Computed values

Calculations on hexagonal AgO₂Sc [P6₃/mmc, hexagonal] with PET-MAD-S 1.6 (machine-learned potential) yield an elastic constant C44 of 8.75 GPa and a Poisson's ratio (Hill average) of 0.371. Calculations on Ge6S5Se [P-3m1] with DFT (r2SCAN) yield a volume of 20.0 Å³ per atom. Calculations on Sn-site Sb (Sb_Sn) in monoclinic AsP₃Sn₂Zn₂ [C2, monoclinic] with hybrid DFT (HSE06) yield a transition level above valence band (+1/0) of 1.28 eV and a transition level below conduction band (+1/0) of 0.12 eV. With DFT (r2SCAN), we obtain for orthorhombic AlCdInO₄ [Imma, orthorhombic] a lowest optical phonon at the zone centre (negative if imaginary) of 110.5 cm⁻¹, a mean lattice thermal conductivity at 300 K of 12.87 W/(m K) and a mean lattice thermal conductivity at 300 K with a single isotope of each element of 13.03 W/(m K). Calculations on a film of Ni₃Ge(111) on PbSe(111) with r²SCAN+rVV10 yield a shortest distance across of 2.62 Å and an interface dipole of 1.15 eV. Calculations on tetragonal Al₂AsCuSe₂ [I4̄m2, tetragonal] with DFT (r2SCAN) yield a highest polar longitudinal frequency of 408 cm-1. With r²SCAN+SOC, we obtain for YMnC2 [P63/mmc] a magnetic anisotropy constant of -0.97 MJ/m³ and a magnetic anisotropy energy of -0.30 meV per magnetic atom. Calculations on a-Zr–Ir–N (50 at.% Zr, 10 at.% Ir and 40 at.% N) with DFT (r2SCAN) (remark: a learned potential made the glass) yield a density of 7.68 g/cm³. With DFT (r2SCAN), we obtain for trigonal Ag₂GdInO₄ [P3̄m1, trigonal] an electron mass (in the ab plane) of 0.36 m_e and an electron mass (along c) of 0.56 m_e. With r²SCAN shifted to the HSE06 gap, we obtain for hexagonal AlAm₃NiS₇ [P6₃, hexagonal] a theoretical onset above band gap of 0.03 eV, an onset of direct absorption at 10 per μm of 1.44 eV, a direct absorption at 589 nm of 51 per μm and an efficiency of an ideal solar cell 0.5 μm thick by direct absorption of 31.9 %. Calculations on free holes in rhombohedral AgLaSSe [R3̄m, rhombohedral] with r²SCAN+SOC yield a highest power factor over relaxation time (300 K) of 11 ×10¹⁰ W/(m K² s), a highest power factor over relaxation time (600 K) of 32 ×10¹⁰ W/(m K² s) and a highest power factor over relaxation time (900 K) of 49 ×10¹⁰ W/(m K² s). Calculations on monoclinic BaGeO₃ [C2/c, monoclinic] with DFT (r2SCAN) yield a mean electron effective mass of 0.45 electron masses. With DD-RSH-CAM, we obtain for a Se vacancy (V_Se) in monoclinic GaSe [C2/m, monoclinic] (4i site at (0.34, 0, 0.94)) (remark: further charges may be stable) a transition level above valence band (+2/0) of 0.45 eV, a transition level below conduction band (+2/0) of 2.07 eV, a transition level above valence band (0/-1) of 1.93 eV, a transition level below conduction band (0/-1) of 0.59 eV, a transition level above valence band (-1/-2) of 2.17 eV and a transition level below conduction band (-1/-2) of 0.34 eV. Calculations on interstitial F (Fᵢ) in tetragonal Ga₂MoO₆ [P4₂/mnm, tetragonal] with DFT (r2SCAN) yield a change of the cell's net moment with one F atom added of 0.93 μB. Calculations on Fe3Al [R-3m] with DFT (r2SCAN) yield a width of hyperbolic range of 0.00 eV and a mean interband ε2 from 800 to 2500 nm of 41. In the lab, the interface of BaSnO3 with LaInO3 (perovskite) shows a conduction band offset of 1.6 eV (in size, approximate). With r²SCAN+rVV10 with HSE06 band edges, we obtain for LaInO₃(100) on BaSnO₃(110) (remark: this method missed its lab check) a valence offset (film less substrate) of 0.43 eV and a conduction offset (film less substrate) of 2.19 eV.